As1 Br1 F6 Rb2 (#12) by r2SCAN + SOC -> r2SCAN-calculated gap including spin-orbit effects 3.41 eV
Nb1 O6 Sc1 Sr2 (#12) by r2SCAN + SOC -> r2SCAN-calculated gap including spin-orbit effects 3.47 eV
In1 Se3 Y1 (#160) by r2SCAN + SOC -> r2SCAN-calculated gap including spin-orbit effects 0.93 eV
Ge3 K2 Te5 (#12) by r2SCAN + SOC -> r2SCAN-calculated gap including spin-orbit effects 0.14 eV